{"formula": "In3Ga2As5", "sg": "R3m", "case": "+3% biaxial strain in the (0001) plane, other dimensions held", "xc": "SevenNet-l3i5 (machine-learned potential)", "energy relative to the unstrained cell [meV/atom]": 16.75, "mean in-plane stress, positive in tension [GPa]": 3.067}
{"formula": "Mg4OP2", "sg": "I4/mmm", "xc": "r2SCAN shifted to the HSE06 gap", "refractive index at long wavelengths": 2.68, "electronic permittivity": 7.18, "refractive index at 589 nm": 2.89, "birefringence at long wavelengths": 0.001, "birefringence at 589 nm": 0.006, "onset of direct absorption at 1 per μm [eV]": 3.14}
{"formula": "BaRuRhP2", "sg": "I-4m2", "xc": "MACE-MPA-0 (machine-learned potential)", "lowest optical phonon at the zone centre (negative if imaginary) [cm⁻¹]": 66.54}
{"formula": "O5Te2Ti2Y2", "sg": "I4/mmm", "xc": "HSE06", "calculated band gap with spin-orbit coupling [eV]": 0.00}
{"formula": "barium pyroborate", "sg": "P-1", "xc": "r2SCAN", "distance to the next valence band [eV]": 0.01}
{"formula": "PbMn2SnO8", "sg": "Cmmm", "xc": "r2SCAN+U", "calculated least direct gap [eV]": 1.14, "calculated band gap with spin-orbit coupling [eV]": 0.75}
{"formula": "Au2Ge2Sr", "sg": "P4/nmm", "xc": "r2SCAN", "wavelength (dip in reflectance) [nm]": 400, "reflectance (dip in reflectance) [%]": 42}
{"formula": "Mg2HfIn4", "sg": "Cmmm", "xc": "r2SCAN", "nearest neighbours (Hf–In) [Å]": 3.02, "nearest neighbours (Mg–In) [Å]": 3.02}
{"formula": "HgMg3Se2Te2", "sg": "R3m", "xc": "HSE06", "calculated band gap [eV]": 1.36}
{"formula": "CoCrO6Pr2", "sg": "R-3", "xc": "HSE06", "remark": "doubtful", "calculated band gap [eV]": 3.04}
{"formula": "Ga3Hf3Sb3Zr7", "sg": "P-62m", "xc": "r2SCAN", "interband ε2 (0.5 eV)": 43, "interband ε2 (0.75 eV)": 35, "interband ε2 (1 eV)": 26, "interband ε2 (1.25 eV)": 26, "interband ε2 (1.5 eV)": 25, "interband ε2 (2 eV)": 21}
{"formula": "Ag2InGaS4", "sg": "I-4", "case": "(101) surface, ending in Ag over S, from the bulk band edges", "xc": "r2SCAN", "surface ionization energy [eV]": 5.85}